Calculated properties

ordered Ba0.25Sr0.75Mg2 [R3m]; r2SCAN; N(EF) 0.82 per eV per atom
C5H8N4O3 [P21]; r²SCAN+rVV10; 2p-projected electron count per C site in the occupied bands 2.4; occupied C 2p band centre relative to the VBM -5.45 eV; 1s-projected electron count per H site in the occupied bands 0.5; occupied H 1s band centre relative to the VBM -7.23 eV; 2p-projected electron count per O site in the occupied bands 4.5; occupied O 2p band centre relative to the VBM -4.18 eV
TaCoRuIn [F-43m]; r2SCAN; ħω_p (intraband, unscreened) 2.89 eV; lowest plasmon excitation energy 14.90 eV; solar energy absorption of an opaque layer 50 %; daylight transmission at 10 nm thickness 18 %; average interband ε₂ between 800 and 2500 nm 18
Rb4Mg2SnSi [Amm2]; r2SCAN; computed smallest direct gap 0.594 eV
Tl2Ca2RuO6 [C2/m]; r2SCAN; closest Ru–O contact distance 1.95 Å; closest Ca–O contact distance 2.32 Å; closest Tl–O contact distance 2.55 Å
Ca2ZrRh3 [Cmmm]; r2SCAN; real part ε1 of the complex permittivity for 633 nm light -4.6; ε2 at 633 nm 12
V2WO6 [P42/mnm], neutral V vacancy, V-rich; r²SCAN+U; E_f 4.77 eV
Ba3In3Ga8 [Immm]; r2SCAN; V/N 24.8 Å3/atom
CoPt2 [I4/mmm]; r²SCAN + SOC; Co orbital moment for magnetization along the c axis 0.070 μ_B; Pt orbital moment for magnetization along the c axis 0.057 μ_B; orbital moment of Co for a-axis magnetisation 0.017 μ_B; orbital moment of Pt for a-axis magnetisation 0.058 μ_B
Tl2MgCrF6 [I4/mmm]; r²SCAN+U; magnetic polarization J 0.33 T
La2NiPt3Ga4 [P-4m2]; r2SCAN; La 5d PDOS at EF (states/eV/La atom) 0.85; La 4f PDOS at EF (states/eV/La atom) 0.10; Ni 3d PDOS at EF (states/eV/Ni atom) 0.84; Pt 5d PDOS at EF (states/eV/Pt atom) 0.31; Ga 4s PDOS at EF (states/eV/Ga atom) 0.061; Ga 4p PDOS at EF (states/eV/Ga atom) 0.60
Fe3Co [Cmme]; r2SCAN; μ_Co 2.07 μ_B
HfZr6Bi2 [P-62m]; r2SCAN; lightness (L*) 78; CIE 1976 a* coordinate 2; CIELAB yellow-blue coordinate b* 8; C* value in CIELAB color space 8
pseudobrookite-type CoTi2O5; HSE06; computed Eg^dir 3.18 eV
MgAl4 [I4/m]; r2SCAN; phonon-induced electrical resistivity parallel to the basal plane at room temperature 3.987 μΩ-cm; c-axis ρe-ph at room temperature 3.469 μΩ-cm; EPC constant λ 0.430; electron mean free path at room temperature 18.46 nm
Y2SeI2 [R-3m]; r²SCAN+rVV10; N(EF) with SOC 0.32 per eV per atom
Ba2Ag4Au3In [P-4m2]; r2SCAN; plasma frequency ωp 4.07 eV; Fermi velocity vF (rms) 6.42 ×10⁵ m/s; ρ0λ product 20.5 ×10⁻¹⁶ Ω m²; minimum plasma frequency 3.97 eV; ħω_p (max) 4.12 eV; ρ0λ along the best axis 20.1 ×10⁻¹⁶ Ω m²
K3Ca4F12 [Im-3]; r2SCAN; net spin moment 0.05 μB per atom
Pd2AuF6 [C2/m]; r²SCAN+rVV10 and HSE06; low-frequency dielectric constant 4.8
C15H15F3N4O2 [P-1]; r²SCAN+rVV10; electron band mass 5.00 m0
SrMg5In7 [Imm2]; r2SCAN; single-crystal elastic constant C11 59.8 GPa; single-crystal elastic constant C12 32.2 GPa; single-crystal elastic constant C13 27.8 GPa; single-crystal elastic constant C22 62.1 GPa; single-crystal elastic constant C23 30.7 GPa; single-crystal elastic constant C33 81.9 GPa
C20H32Cl2MnN4O12 [P-1]; r²SCAN+rVV10; splitting between the top valence band and the next same-spin band 0.25 eV; energy distance to the opposite-spin VBM 1.21 eV
MgVO3 [Cmcm]; r²SCAN+U; energy above the ground-state hull 0.0 meV/atom; ρ 2.95 g/cm3
Sr2CrMoO6 [C2/m]; HSE06; computed Eg^dir 1.17 eV